Calculated properties

Compound  Space group  System  Functional  Lowest optically allowed excitonic transition energy [eV]
C5FeO5  C2/c  at 1 GPa  HSE06+BSE  2.499
SrPtTeO6  P312  -3% biaxial strain in the (0001) plane  HSE06+BSE  3.918
SrB₂PtO₆  R3̄, No. 148  -3.6% biaxial strain in the (0001) plane  HSE06+BSE  3.842
BaNiO₃ (barium nickel trioxide)  P6₃mc, No. 186  -1% biaxial strain in the (0001) plane  HSE06+BSE  2.759